{"formula": "NaNdTiO4", "sg": "P4/nmm", "case": "Zr on Nd's site, in the growth that favours it most", "xc": "r²SCAN with HSE06 band edges", "remark": "further charges may be stable; The perfect crystal gains by a distortion that a defect or a carrier set off in another calculation, so it is probably unstable at 0 K, and these numbers are for the undistorted form", "defect formation energy E^f for a mid-gap Fermi level [eV]": -0.83}
{"formula": "Sb2TeSe2", "sg": "R-3m", "case": "Se vacancy, in the growth that favours it most", "xc": "r²SCAN+rVV10 with HSE06 band edges", "remark": "further charges may be stable", "defect formation energy E^f for a mid-gap Fermi level [eV]": 0.84}
{"formula": "SrGeO3", "sg": "P-1", "case": "La on Sr's site, site 2i at 0.25 0.5 0.01, in the growth that favours it most", "xc": "r²SCAN with HSE06 band edges", "remark": "further charges may be stable", "defect formation energy E^f for a mid-gap Fermi level [eV]": -0.82}
{"formula": "ordered InAs0.75P0.25", "sg": "P-43m, No. 215", "case": "As-on-P antisite defect (As_P), under the most favorable growth conditions for the defect", "xc": "r²SCAN+rVV10 with HSE06 band edges", "defect formation energy E^f for a mid-gap Fermi level [eV]": 0.00}
{"formula": "Tb3WO6(BO3)", "sg": "P63, No. 173", "case": "vacant O site (Va_O), 6c site (0.2, 0.73, 0.67), most favorable growth conditions for this defect", "xc": "r²SCAN with HSE06 band edges", "remark": "further charges may be stable", "defect formation energy E^f for a mid-gap Fermi level [eV]": -0.71}
{"formula": "Cu2Ga2SeS3", "sg": "C2, No. 5", "case": "substitutional F on the Se site (F_Se), under the most favorable growth conditions for the defect", "xc": "r²SCAN with HSE06 band edges", "defect formation energy E^f for a mid-gap Fermi level [eV]": 1.56}
{"formula": "copper mercury aluminum telluride CuHg2AlTe4", "sg": "Pmn21, No. 31", "case": "substitutional F on the Te site (F_Te), at (0, 0.14, 0.65) on Wyckoff site 2a, growth optimized to form this defect", "xc": "r²SCAN+rVV10 with HSE06 band edges", "defect formation energy E^f for a mid-gap Fermi level [eV]": 1.67}
{"formula": "MgPt3O6", "sg": "Cmmm", "case": "interstitial H, in equilibrium with the phases into which the crystal would decompose", "xc": "r²SCAN with HSE06 band edges", "defect formation energy E^f for a mid-gap Fermi level [eV]": 1.32}